Calculated properties

Crystal; Symmetry; Theory; ħω_p [eV]; r.m.s. Fermi speed [×10⁵ m/s]; ρ·λ [×10⁻¹⁶ Ω m²]; Lowest free-carrier plasma energy [eV]; ħω_p (max) [eV]; Resistivity–mean free path product along the best axis [×10⁻¹⁶ Ω m²]
Ni2Rh6Pt intermetallic; C2/m, No. 12; r2SCAN; 5.62; 3.59; 6.26; 4.76; 6.85; 4.42
LaYPt2Si2 (lanthanum yttrium platinum silicide); P-3m1, No. 164; r2SCAN; 4.79; 5.26; 12.8; 3.02; 5.47; 10.6
ZrCr2 intermetallic; Cmcm, No. 63; r2SCAN; 1.84; 1.70; 26.8; 1.56; 2.14; 21.0
SrSn2 intermetallic; P-3m1, No. 164; r2SCAN; 1.33; 5.06; 154; 1.01; 1.47; 131
VMoGaC; P-3m1; r2SCAN; 4.20; 4.54; 13.8; 1.96; 4.96; 10.4
Ca2Zr2BiSb (calcium zirconium bismuth antimonide); P4mm, No. 99; r²SCAN+rVV10; 2.60; 5.10; 37.6; 0.50; 3.16; 25.4
YbOs2Si2 (ytterbium osmium silicide); I4/mmm, No. 139; r2SCAN; 3.10; 2.35; 14.7; 2.14; 3.49; 12.3
MgHfTi intermetallic; P4/nmm, No. 129; r2SCAN; 2.83; 3.16; 21.8; 1.65; 3.26; 16.1